* InGaAl2P4 (R3m): DFT-PBEsol unit cell volume (hexagonal axes) 517.1 Å³, number of formula units Z 3, volume per atom 21.55 Å³
* KSrNbWO6 (Pmmm): optB86b-vdW unit cell volume (10 atoms) 127.0 Å³, volume per atom 12.70 Å³